PBEsol run on Ta-Co-Ru compound Ta2Co3Ru3 (Fmmm) finished: conventional cell volume = 416.9 Å³, number of atoms in the cell = 32
LDA run on ordered Ca0.5Sr0.5RuO3 (Amm2) finished: unit-cell volume = 222.6 Å³, number of atoms in the cell = 20
HSE06 run on Cd5S3Se2 (I-4m2) finished: unit cell volume = 536.8 Å³, number of formula units Z = 2
PET-OMAD-S (machine-learned potential) run on wurtzite BAs (P63mc) finished: unit-cell volume (4 atoms) = 54.61 Å³
optB86b-vdW run on Ag2HgSnSe4 (I-42m) finished: volume of the unit cell = 452.5 Å³, number of formula units Z = 2
PBEsol run on NiO6SeSr (P312) finished: unit cell volume (9 atoms) = 110.5 Å³
r²SCAN run on Co-Pt-Ni compound CoPt6Ni5 (Cmmm) finished: unit cell volume = 316.2 Å³, number of atoms in the cell = 24
r²SCAN run on aluminum molybdenum oxide (AlMo3O6) (P-1) finished: unit cell volume = 420.0 Å³, number of formula units Z = 4
AM05 run on Co3GeNb3Si2 (P-6) finished: unit cell volume = 120.2 Å³, number of atoms in the cell = 9
r²SCAN run on iron aluminum silicide (Fe2Al2Si3) (P1) finished: unit cell volume (Z = 2) = 202.4 Å³, volume per atom = 14.46 Å³
r²SCAN run on calcium tin germanide (Ca8Sn2Ge) (C2/m) finished: conventional cell volume = 714.1 Å³, number of atoms in the cell = 22
r²SCAN run on Cu2GeSTe2 (Imm2) finished: unit cell volume (Z = 2) = 285.2 Å³
PBEsol run on hafnium vanadium niobium nitride (HfVNb2N4) (P-6m2) finished: volume of the unit cell (Z = 1) = 81.38 Å³
r²SCAN+rVV10 run on beryllium aluminum selenide (BeAl2Se4) (I-4) finished: volume of the unit cell (14 atoms) = 309.3 Å³
rev-vdW-DF2 run on thallium copper oxide (Tl2Cu3O4) (I4/mmm) finished: volume of the unit cell = 309.1 Å³, number of atoms in the cell = 18, volume per atom = 17.17 Å³
r²SCAN run on hafnium tungsten silicide (HfWSi) (F-43m) finished: cell volume V (Z = 4) = 235.3 Å³
PBE run on Co-Pt-Ni compound Co3Pt3Ni2 (R3m) finished: cell volume V (hexagonal axes) = 313.8 Å³, number of formula units Z = 3
r²SCAN run on TiTcNiAl (F-43m) finished: cell volume (Z = 4) = 214.8 Å³
GFN1-xTB (tight binding) run on Si5C (P3m1) finished: conventional cell volume = 109.8 Å³, number of formula units Z = 1, volume per atom = 18.30 Å³
r²SCAN+D3 run on orthorhombic N2SiZn (Pna21) finished: unit cell volume = 162.7 Å³, number of formula units Z = 4
r²SCAN+D3(BJ)-ATM run on sodium lithium silver iodide (NaLi2AgI4) (I-42m) finished: conventional cell volume (Z = 2) = 565.4 Å³, volume per atom = 35.34 Å³
r²SCAN run on hafnium zirconium oxide (Hf2ZrO6) (Imma) finished: conventional cell volume (Z = 4) = 508.3 Å³, volume per atom = 14.12 Å³
r²SCAN run on Y-Mg-Tl compound YMgTl (P-62m) finished: unit cell volume (9 atoms) = 227.9 Å³
r²SCAN run on Pd-Au-Cd compound Pd3Au2Cd (Cmmm) finished: unit-cell volume (Z = 2) = 196.9 Å³